At the r²SCAN level, Zn3Ni2Al3S8 (space group P-4) shows a unit cell volume of 295.0 Å³, a number of formula units Z of 1 and a volume per atom of 18.44 Å³.
According to vdW-DF-cx, 1T-germanium disulphide has a unit cell volume of 58.50 Å³, a number of formula units Z of 1 and a volume per atom of 19.50 Å³.
At the HSE06+D3(BJ) level, ordered In0.5Ga0.5S (space group R3m) shows a unit cell volume (hexagonal axes) of 551.3 Å³ and a number of atoms in the cell of 24.
According to r²SCAN, Li4Sr3SnPbN6 (space group Cm) has a volume of the conventional unit cell of 445.6 Å³ and a number of atoms in the cell of 30.